Simulation summary

Task: estimate the r²SCAN+rVV10 result for Zr₃Sb in Pm3̄n.
Answer: volume of the unit cell (8 atoms) 174.9 Å³

Q: What does DFT (PBEsol) give for Mg₇Zn in P6̄m2?
A: The cell volume (8 atoms) is 168.8 Å³ and the volume per atom is 21.10 Å³.